PBEsol+DMFT predicts that TiVN₂ (R-3m) (1/1 superlattice) has a Sommerfeld parameter γ of 8.476 mJ/(mol K²). PBEsol+DMFT gives CaCoRuGe₂ (I-4m2) a Sommerfeld parameter γ of 8.320 mJ/(mol K²). PBEsol+DMFT gives TiMnSb (P4/nmm) (sheared by +3.38% between the [001] and [100] axes) a Sommerfeld parameter γ of 5.283 mJ/(mol K²). PBEsol+DMFT gives CuAl2-type FeGe₂ (uniaxial strain ∥ [001]: -0.8%) a Sommerfeld parameter γ of 33.60 mJ/(mol K²).